Calculated properties

| formula | space group | system | functional | remark | result |
|---|---|---|---|---|---|
| TbCuB5O10 | Ibam | 300 K | r2SCAN | - | phononic part of the thermal conductivity 5.1 W/m·K; lattice thermal conductivity κl in the absence of isotopic disorder 5.2 W/m·K; lattice contribution to the thermal conductivity with 100 nm grains 4.1 W/m·K; phonon thermal diffusivity Dph 2.2 mm²/s; volumetric heat capacity at constant volume 2.38 MJ/(m³ K); anharmonic linewidth/frequency (heat-capacity-weighted, %) 1.8 |
| lead sulfide (Pb6S5) | C2/m | (001) plane strained biaxially by +2%, remaining dimensions unchanged | PET-OMAD-S (machine-learned potential) | - | strain energy per atom 5.989 meV/atom; average in-plane stress (tensile positive) 1.710 GPa |
| hexagonal InGaO3(0001) covered by cubic CsBr(110), fit 2 | - | - | r2SCAN+rVV10 with HSE06 band edges | - | valence band step from InGaO3 to CsBr 0.386 eV; conduction band step from InGaO3 to CsBr 2.66 eV |
| CaAl2C2 | P-3m1 | - | r2SCAN | - | net magnetization 0.00 μB per atom |
| calcium platinum phosphide (CaPtP6) | C2/m | at the lattice parameters of SrPtP6 | PET-OMat-S (machine-learned potential) | - | Voigt–Reuss–Hill shear modulus 20.99 GPa; Hill-averaged Young's modulus 52.64 GPa; νH 0.254; aggregate compressional wave velocity VP 4.037 km s⁻¹; transverse sound velocity vt of the polycrystalline aggregate 2.319 km s⁻¹; Debye characteristic temperature from elastic data 272.1 K |
| Ho on ZnSe(110) | - | - | r2SCAN with HSE06 band edges | this method failed a lab check: a barrier's change between two contacts on one III–V crystal; this method failed a lab check: a barrier's change between two nitrides or other such compounds on Si or Ge; 4f levels left out | ΦBn 0.62 eV; ΦBp 1.67 eV |
| strontium antimonide (Sr3Sb5) | P-1 | - | r2SCAN+rVV10 | - | plasma energy 3.69 eV; rms Fermi velocity ⟨v_F²⟩^(1/2) 7.17 ×10⁵ m/s; product of electrical resistivity ρ and carrier mean free path λ 28.6 ×10⁻¹⁶ Ω m²; lowest Drude plasma frequency 1.39 eV; ħω_p (max) 5.35 eV; figure of merit ρλ along the optimal transport axis 14.8 ×10⁻¹⁶ Ω m² |
| Co2Pd | I4/mmm | - | r2SCAN | - | imaginary part of the interband dielectric function at 0.5 eV 50; imaginary part of the interband dielectric function at 0.75 eV 54; imaginary part of the interband dielectric function at 1 eV 43; imaginary part of the interband dielectric function at 1.25 eV 37; imaginary part of the interband dielectric function at 1.5 eV 36; imaginary part of the interband dielectric function at 2 eV 23 |
| TiAl7 intermetallic | Fm-3m | +1% isotropic strain within the (001) plane | HSE06 | - | V/N 16.1 Å³/atom |
| titanium nickel phosphide (TiNiP2) | Pnma | - | r2SCAN | - | ε1 at 633 nm 3.6; Im(ε) at 633 nm 18 |
| Ti4GeV2O15 | C2/c | - | r2SCAN+U | - | formation enthalpy -2.76 eV per atom |
| CdI2-type GeI2 | - | - | r2SCAN+rVV10 | - | ab-plane effective electron mass 0.25 m_0; me* along c 1.6 m_0 |
| ScFe2B2 | I4/mmm | - | r2SCAN | - | reflectivity (450 nm) 53 %; reflectivity (550 nm) 55 %; reflectivity (633 nm) 59 %; reflectivity (650 nm) 59 % |
| rubidium silver oxide (RbAgO2) | C2/c | (100) face, film 16.3 angstroms in thickness | PBEsol | - | surface ionisation energy 5.10 eV |
| Y3Co3Al | Cmcm | - | r2SCAN | - | resistivity–mean free path product along the worst axis 42.5 ×10⁻¹⁶ Ω m²; degree of spin polarization of the current 22 % |
| bcc Na(100) deposited on cubic NbN(100) | - | - | r2SCAN+rVV10 | - | separation work 0.654 J m⁻²; shortest nearest-neighbor distance across the interface 2.43 Å; interfacial contact potential -0.563 eV |